Calculated properties

| formula | symmetry | functional | result |
|---|---|---|---|
| FeRh2Al3 | P4/mmm | PBEsol+DMFT | coefficient of the T-linear term in the electronic heat capacity 8.430 mJ/(mol K²) |
| Ni4Ca3Si4 | I-43m | DFT-r2SCAN | convex hull distance ΔE_hull 8 meV atom⁻¹; cohesive energy 4.57 eV atom⁻¹; N(E_F) 0.60 per eV per atom; Sommerfeld constant without mass enhancement 15.5 mJ/(mol K²); mass per unit volume 4.25 g/cm³ |